Computed values

V3Mo2 in R-3m; DFT (PBEsol); unit cell volume (hexagonal axes, Z = 3): 207.6 Å³
SrGeSO6 in P312; DFT (PBEsol); volume of the unit cell (Z = 1): 105.5 Å³